Calculated properties

With AMSET in r2SCAN with spin-orbit coupling, we obtain for chalcopyrite copper gallium telluride (temperature: 300, carriers: holes, doping: 19) an AMSET-predicted Seebeck coefficient α at n_h = 10¹⁹ cm⁻³ and T = 300 K of 244 μV/K.